compound; symmetry; method; result
CsAmO4; P21/c; DFT-r2SCAN; "unit cell volume 433.0 Å³; number of formula units Z 4"
ordered Zn0.5Hg0.5S0.5Se0.5; P3m1; MS-B86bl; "unit cell volume 99.29 Å³; number of atoms in the cell 4; volume per atom 24.82 Å³"